When MgBeZn2Te4 (R3m) (-2.4% biaxial strain in the (10-10) plane) is calculated with MACE-MPA-0 (machine-learned potential) (remark: without LO-TO splitting), the highest zone-center phonon frequency is 490 cm⁻¹.
We ran SevenNet-l3i5 (machine-learned potential) on IrCoNiAl3 (Amm2, no. 38) (remark: without LO-TO splitting) and found that its highest zone-center phonon frequency is 380 cm⁻¹.
When GePTe3 (R-3, no. 148) (+3% biaxial strain in (0001), no Poisson relaxation) is calculated with vdW-DF3-opt2 (remark: without LO-TO splitting), the highest zone-center phonon frequency is 277 cm⁻¹.
When InGa3PBi3 (Pmm2, no. 25) is calculated with HSE06 (remark: without LO-TO splitting), the highest zone-center phonon frequency is 296 cm⁻¹.
We ran r²SCAN on Zn5S3Te2 (R3m, no. 160) (remark: without LO-TO splitting) and found that its highest zone-center phonon frequency is 330 cm⁻¹.
We ran r²SCAN on Ca4Ag3AuAs4 (Imm2, no. 44) (remark: without LO-TO splitting) and found that its highest zone-center phonon frequency is 233 cm⁻¹.
We ran MACE-MPA-0 (machine-learned potential) on MnNi5 (Cmmm, no. 65) ([100]–[010] shear strain: +1.12%) (remark: without LO-TO splitting) and found that its highest zone-center phonon frequency is 250 cm⁻¹.
We ran SevenNet-0 (machine-learned potential) on kesterite-type MgCu2SnSe4 ([110]–[001] shear strain: +3%) (remark: without LO-TO splitting) and found that its highest zone-center phonon frequency is 256 cm⁻¹.
We ran PET-OMat-S (machine-learned potential) on FeCo3B2 (Fmm2, no. 42) (remark: without LO-TO splitting) and found that its highest zone-center phonon frequency is 531 cm⁻¹.
We ran MACE-MPA-0 (machine-learned potential) on Ba3SrSi2O8 (Amm2, no. 38) (remark: without LO-TO splitting) and found that its highest zone-center phonon frequency is 645 cm⁻¹.
We ran PBEsol on LiRh2Al (Fm-3m) (on the lattice of MnRh2Al) (remark: without LO-TO splitting) and found that its highest zone-center phonon frequency is 435 cm⁻¹.
When ZrSSe (Pnma, no. 62) is calculated with r²SCAN (remark: without LO-TO splitting), the highest zone-center phonon frequency is 307 cm⁻¹.
When CaLaGa3OS6 (P21, no. 4) is calculated with r²SCAN (remark: without LO-TO splitting), the highest zone-center phonon frequency is 637 cm⁻¹.
We ran r²SCAN+U on Mg2FeNbO6 (R3, no. 146) (remark: without LO-TO splitting) and found that its highest zone-center phonon frequency is 775 cm⁻¹.
When HgZn4Se3Te2 (Imm2) is calculated with PBEsol (remark: without LO-TO splitting), the highest zone-center phonon frequency is 215 cm⁻¹.
We ran SevenNet-0 (machine-learned potential) on YbZnSbF (P4/nmm) (remark: doubtful: it relaxed to a cell whose proportions differ from the given one's by over 8%; without LO-TO splitting) and found that its highest zone-center phonon frequency is 287 cm⁻¹.
We ran HSEsol on Al3B2P3As2 (R3m) (+0.75% biaxial strain in the (0001) plane) (remark: without LO-TO splitting) and found that its highest zone-center phonon frequency is 765 cm⁻¹.
When Mo4Cr (I4/m, no. 87) is calculated with PET-OMat-S (machine-learned potential) (remark: without LO-TO splitting), the highest zone-center phonon frequency is 266 cm⁻¹.
When CuAl2Si2O7F2 (Pnma, no. 62) is calculated with r²SCAN (remark: without LO-TO splitting), the highest zone-center phonon frequency is 1047 cm⁻¹.
We ran r²SCAN on LaZnPO (R-3m, no. 166) (-4.5% [11-20] uniaxial strain) (remark: without LO-TO splitting) and found that its highest zone-center phonon frequency is 409 cm⁻¹.
When SrCd3Ga (I4mm, no. 107) is calculated with PBEsol (remark: without LO-TO splitting), the highest zone-center phonon frequency is 184 cm⁻¹.
We ran PET-MAD-S 1.6 (machine-learned potential) on ZnLa2 (Cmcm, no. 63) (remark: doubtful: it relaxed to a cell whose proportions differ from the given one's by over 8%; without LO-TO splitting) and found that its highest zone-center phonon frequency is 126 cm⁻¹.
We ran MACE-MPA-0 (machine-learned potential) on Zr5Fe4Co (P4/mmm, no. 123) (remark: without LO-TO splitting) and found that its highest zone-center phonon frequency is 227 cm⁻¹.
When Lu4Be3O9 (P21/c, no. 14) is calculated with r²SCAN0 (remark: without LO-TO splitting), the highest zone-center phonon frequency is 1179 cm⁻¹.
When Mo4Re (I4/m, no. 87) is calculated with PET-OMat-S (machine-learned potential) (remark: without LO-TO splitting), the highest zone-center phonon frequency is 243 cm⁻¹.
We ran r²SCAN on SrInTaO5 (C2/c) (remark: without LO-TO splitting) and found that its highest zone-center phonon frequency is 879 cm⁻¹.
We ran PBEsol on Sc6In2O (Fm-3m, no. 225) (remark: without LO-TO splitting) and found that its highest zone-center phonon frequency is 425 cm⁻¹.
We ran HSE06 on Sn2MoO6 (P42/mnm, no. 136) (remark: without LO-TO splitting) and found that its highest zone-center phonon frequency is 775 cm⁻¹.
We ran r²SCAN on ZnAu2O4 (I41/a, no. 88) (remark: without LO-TO splitting) and found that its highest zone-center phonon frequency is 622 cm⁻¹.
We ran PET-OMat-S (machine-learned potential) on Y4AsP2Se (P2/m, no. 10) (+1.5% equibiaxial strain in (001)) (remark: without LO-TO splitting) and found that its highest zone-center phonon frequency is 287 cm⁻¹.
When Hf2Ir2Co2InGa (P-4m2, no. 115) is calculated with PET-OMat-S (machine-learned potential) (remark: without LO-TO splitting), the highest zone-center phonon frequency is 207 cm⁻¹.
We ran MACE-MPA-0+D3(BJ) (machine-learned potential) on SnGe2Se6 (C2/c, no. 15) (remark: without LO-TO splitting) and found that its highest zone-center phonon frequency is 269 cm⁻¹.